Computed values

Q: What does HSE give for monoclinic Ti3SiO8 (P2_1/c)?
A: The bulk modulus in HSE06 is 247 GPa, the shear modulus in HSE06 is 140 GPa and the Young's modulus in HSE06 is 352 GPa.